At the r2SCAN level, CuCsF6 [R-3m, no. 166] shows a density of states effective mass for electrons of 9.5 m₀, an electron effective density of states (Nc) at 300 K of 7.3e+20 per cm³, an energy distance from the lowest conduction band to the next of 0.00 eV, a hole effective mass of 6.5 m₀, a mdh* of 6.1 m₀ and a hole effective density of states (Nv) at 300 K of 3.8e+20 per cm³.

According to r2SCAN, the CoGa–GaN (0001) interface has an interface energy E_int of 1.04 J/m2.

At the r2SCAN level, TiSrSi3O9 [P-6c2, no. 188] shows a Fröhlich coupling constant α for electrons of 8.58 and an average longitudinal optical (LO) phonon energy of 68 meV.

According to r2SCAN, GaO [P41212, no. 92] (calculated at 300 K) has a median mean free path of heat-carrying phonons of 83 nm, a median velocity of the phonons responsible for heat conduction of 2.8 km/s and a thermal-conductivity-weighted median phonon lifetime of 27 ps.

At the r²SCAN+rVV10 level, ZnC2O4N4H6 [Pc] shows a formation energy of -0.69 eV per atom.

According to r²SCAN with HSE06 band edges, Mg_Ho in Ho3PrS6 [P21/m, no. 11] (Wyck. 2e, frac. coords [0.16, 0.25, 0.59]) (remark: further charges may be stable; 4f levels left out) has a (+1/-1) defect level above the top of the valence band of 0.18 eV and a (+1/-1) defect level below the bottom of the conduction band of 1.61 eV.

According to r²SCAN with HSE06 band edges, Pb on Bi's site in NdBi2O4Br [P4/mmm] (in the growth that favours it most) has a formation energy E_f of the defect with charge 0 for a Fermi level at the top of the valence band of 0.77 eV and a formation energy E_f of the defect with charge -1 for a Fermi level at the top of the valence band of 1.43 eV.

According to r2SCAN, In4Sr2Ba3 [P-3m1, no. 164] has a C11 of 43.7 GPa, a C12 of 16.1 GPa, a C13 of 6.1 GPa, a C33 of 43.0 GPa, a C44 of 11.8 GPa and a C14 of -3.8 GPa.

According to r²SCAN+rVV10, La7SiBi2N2 [I4/mmm, no. 139] has a real part of the dielectric function at 633 nm of 6.1 and an absorptive part ε2 of the complex permittivity for 633 nm light of 9.9.

At the r²SCAN+rVV10 level, SnYTlBr6 [P-31c, no. 163] shows a mean atomic volume of 36.4 Å3/atom.

At the r2SCAN level, Sr4Ba5 [I4/mmm, no. 139] shows a formation energy of 0.01 eV per atom.

According to r²SCAN+rVV10, Rb2Se2 [P-62m, no. 189] has an electron effective mass of 0.42 m₀.

At the r²SCAN shifted to the HSE06 gap level, Be2Eu2GeO7 [P-421m, no. 113] shows a no(589 nm) of 1.96 and a refractive index along the c axis at 589 nm of 1.89.

According to phonons alone in r²SCAN, at 300 K, Pd4YLa [Cmcm, no. 63] has an electron MFP at 300 K (r²SCAN, incl. SOC correction if any) of 15.8 nm and a ρph(300 K) from r2SCAN with any SOC correction of 20.39 μΩ·cm.

According to r²SCAN+U shifted to the HSE06 gap, MnSeO4 [Pmn21, no. 31] has a photon energy at which the direct absorption coefficient reaches 1 μm⁻¹ of 4.41 eV, a theoretical absorption onset energy minus bandgap of 0.36 eV, a photon energy at which the direct absorption coefficient reaches 10 μm⁻¹ of 5.55 eV, an optical absorption coefficient for vertical transitions at a wavelength of 589 nm of 0.00 per μm and an ideal solar cell efficiency for a 0.5 μm thick absorber with direct absorption only of 0.0 %.

According to LDA, BaSbAsO6 [P312, no. 149] has a total (electronic + ionic) dielectric constant of 10.3.

According to HSE06, PdCdRbF6 [Imma, no. 74] has a theoretical electronic band gap of 3.10 eV.

According to HSE06 + SOC, electrons in Li2MgBr4 [Cmmm] has a Seebeck coefficient at 600 K and a carrier concentration of 1e+18 cm⁻³ of -436 uV/K, a Seebeck coefficient at 600 K and a carrier concentration of 1e+19 cm⁻³ of -243 uV/K and a Seebeck coefficient at 600 K and a carrier concentration of 1e+20 cm⁻³ of -87 uV/K.

At the r2SCAN level, TiNaKF6 [P312, no. 149] shows a Vzz(F) of 4.60 ×10²¹ V/m² and a fluorine electric field gradient (EFG) asymmetry parameter of 0.11.

At the r2SCAN level, InBa2O3Cl [P4/nmm, no. 129] shows a Fröhlich coupling constant α for electrons of 2.50, an electron polaron binding energy of 101 meV, a polaron mass for electrons of 0.64 m₀, a hole polaron coupling constant (Froehlich alpha) of 4.45, a hole polaron binding energy of 185 meV and an average longitudinal optical (LO) phonon energy of 39 meV.

According to r²SCAN+rVV10, Ba8AuSb5 [I-4] has a C11 of 61.4 GPa, a C12 of 13.0 GPa, a C13 of 13.4 GPa, a C33 of 58.1 GPa, a C44 of 13.3 GPa and a C66 of 14.6 GPa.

According to r²SCAN+U+rVV10, W6NaCCl18 [P1, no. 1] has a convex hull distance ΔE_hull of 172 meV atom⁻¹ and a ρ of 4.71 g/cm^3.

At the r2SCAN level, Hf4C3As [P63/mmc] shows a mean atomic volume of 14.1 Å3/atom.

At the vdW-DF3-opt2 level, InCaCsS3 [Cmcm, no. 63] shows a theoretical lowest direct bandgap of 1.88 eV.

According to r2SCAN, GaGd [Cmcm, no. 63] has a reflectance (λ = 450 nm) of 41 %, a reflectance (λ = 550 nm) of 40 %, a reflectance (λ = 633 nm) of 44 % and a reflectance (λ = 650 nm) of 45 %.

According to r²SCAN+rVV10, CuHfSnS3 [Pmma] has a C_abs/V of a small sphere in water (400–700 nm) of 11 μm²/μm³ and a C_abs/V of a small sphere in water (700–1350 nm) of 8.5 μm²/μm³.

According to r²SCAN+rVV10 with HSE06 band edges, the In2Si2O7 (010)/PbS (111) heterojunction has a VBM of In2Si2O7 relative to PbS of -3.25 eV.

At the r²SCAN with HSE06 band edges level, interstitial O in Li3SbO4 [P2/c] (in the growth that favours it most) (remark: further charges may be stable) shows a formation energy E_f of the defect with charge 0 for a Fermi level at the top of the valence band of 3.29 eV, a formation energy E_f of the defect with charge -1 for a Fermi level at the top of the valence band of 7.45 eV and a formation energy E_f of the defect with charge -2 for a Fermi level at the top of the valence band of 11.52 eV.

According to r2SCAN, ZnBeS2 [Pmc21] has a C11 of 150 GPa, a C12 of 57.3 GPa, a C13 of 40.9 GPa, a C22 of 159 GPa, a C23 of 44.9 GPa and a C33 of 187 GPa.

At the HISS level, Fe3MnB2 [Fmm2] shows a theoretical electronic band gap of 0.00 eV.

At the r2SCAN level, PdIr3Hf4 [Pm, no. 6] shows a C44 of 87.8 GPa, a C55 of 49.2 GPa, a C66 of 53.5 GPa, a C15 of -3.8 GPa, a C25 of -4.7 GPa and a C35 of -1.2 GPa.

At the r²SCAN+U level, PuNiAcO6 [P312, no. 149] shows a convex hull distance ΔE_hull of 10 meV atom⁻¹, a ρ of 7.78 g/cm^3 and a formation energy with SOC of -2.694 eV per atom.